Calculated properties

Calculations on orthorhombic Sn₂In₂Sr₃ in Immm with PBEsol yield a cell volume V of 461.3 Å³, a number of formula units Z of 2 and a volume per atom of 32.95 Å³. With r2SCAN, we obtain for cubic InMgMn₆C₂ in Fm3̄m (remark: doubtful) a cell volume V (Z = 4) of 540.6 Å³. With r2SCAN, we obtain for Sn3Ge2Si in I-4m2 a unit cell volume of 338.9 Å³, a number of formula units Z of 2 and a volume per atom of 28.24 Å³. Calculations on orthorhombic Sn₂Au₃Ni₃ in Pmm2 with PET-OMat-S (machine-learned potential) yield a cell volume (8 atoms) of 131.3 Å³. Calculations on monoclinic AuRbBr₃ in C2/m with r2SCAN+rVV10 yield a unit-cell volume (Z = 4) of 651.0 Å³. With r2SCAN, we obtain for tetragonal Fe₃Sr₂O₆Te in I4/mmm a volume of the conventional unit cell of 943.7 Å³ and a number of formula units Z of 4. With PBEsol, we obtain for C54 TiSi2 in Fddd a cell volume V (Z = 8) of 332.4 Å³. Calculations on orthorhombic Ni₂PtCo in F222 with EAM (force field) yield a unit-cell volume (16 atoms) of 185.7 Å³. Calculations on tetragonal TaTiN in P4/nmm with r2SCAN yield a unit cell volume (Z = 2) of 75.96 Å³. Calculations on trigonal Ga₆P₂AsSb₃ in P3m1 with HISS+SOC yield a unit-cell volume of 293.1 Å³, a number of formula units Z of 1 and a volume per atom of 24.42 Å³. Calculations on cubic Tc₄YCa in F4̄3m with PBE yield a volume of the unit cell (Z = 4) of 444.5 Å³. Calculations on SnSiO4 in P21 with PBE yield a unit cell volume of 221.7 Å³ and a number of formula units Z of 2. With r2SCAN, we obtain for rhombohedral Ti₃MgO₆ in R3 a unit cell volume (hexagonal axes) of 308.7 Å³, a number of formula units Z of 3 and a volume per atom of 10.29 Å³. Calculations on ringwoodite (magnesium orthosilicate) with PBE+D3(BJ) yield a unit-cell volume of 535.5 Å³ and a number of formula units Z of 8. With HSE06, we obtain for monoclinic ZnCaSi₇P₂ in P2₁/m a unit cell volume of 443.1 Å³ and a number of atoms in the cell of 22. Calculations on cubic ZnCuMgLa in F4̄3m with r2SCAN yield a volume of the conventional unit cell (Z = 4) of 337.6 Å³. With N12, we obtain for tetragonal PtTa₂SiGe in I4/m a cell volume (40 atoms) of 615.7 Å³. With r2SCAN, we obtain for monoclinic ZrScC in C2/m a cell volume of 209.2 Å³ and a number of formula units Z of 4. Calculations on tetragonal Si₂CGe in P4̄m2 with optB88-vdW yield a unit cell volume of 124.0 Å³ and a number of atoms in the cell of 8. With HISS, we obtain for monoclinic Sc₆TeSe₄ in C2/m a cell volume V of 478.3 Å³ and a number of atoms in the cell of 22. With PBEsol, we obtain for monoclinic Cu₃K₂RbCl₆ in C2/m a volume of the unit cell of 879.7 Å³ and a number of atoms in the cell of 24. With PBE, we obtain for cubic nickel antimonide (NiSb) in F4̄3m a unit cell volume of 185.2 Å³ and a number of formula units Z of 4. With PET-OMat-S (machine-learned potential), we obtain for rhombohedral AlCrLa₂O₆ in R3̄ a unit-cell volume (hexagonal axes, 30 atoms) of 350.3 Å³ and a volume per atom of 11.68 Å³. With PBEsol, we obtain for Na3AgBr3I in Cm a conventional cell volume (Z = 2) of 559.2 Å³.